Simulation summary

| Compound | Symmetry | Case | Functional | Remark | Result |
|---|---|---|---|---|---|
| BaSrGe | Pnma | electrons in the conduction band | r2SCAN + spin-orbit coupling | The undoped crystal's own electrons and holes change the coefficient by 10 μV/K or more up to 10¹⁸ per cm³ at 300 K, up to 10¹⁹ at 600 K and up to 10¹⁹ at 900 K, and the second set's often at heavier doping and lower temperature too. Those values hang on the gap, and on giving electrons and holes the same relaxation time. r2SCAN usually makes a gap too narrow. HSE06 gives these bands a gap of 0.36 eV | maximum PF/τ at 300 K 2.1 ×10¹⁰ W/(m K² s) |
| β-As2Te3 | R-3m | holes | HSE06 + spin-orbit coupling | - | maximum PF/τ at 300 K 14 ×10¹⁰ W/(m K² s); maximum PF/τ at 600 K 46 ×10¹⁰ W/(m K² s); maximum PF/τ at 900 K 89 ×10¹⁰ W/(m K² s) |
| BaNb2O6 | Pmma | free holes | HSE06 + spin-orbit coupling | - | maximum PF/τ at 300 K 18 ×10¹⁰ W/(m K² s); maximum PF/τ at 600 K 31 ×10¹⁰ W/(m K² s); maximum PF/τ at 900 K 41 ×10¹⁰ W/(m K² s) |
| eulytine (Bi4Si3O12) | - | electrons in the conduction band | r2SCAN + spin-orbit coupling | - | maximum PF/τ at 300 K 8.2 ×10¹⁰ W/(m K² s); maximum PF/τ at 600 K 8.8 ×10¹⁰ W/(m K² s); maximum PF/τ at 900 K 9.0 ×10¹⁰ W/(m K² s) |